Computed values

| Compound | Space group | Case | Method | DOS near E_F (about ±0.2 eV) [states/eV per atom] |
|---|---|---|---|---|
| Ge4C | R3m | +3% biaxial strain in the (0001) plane | AM05 | 0.107 |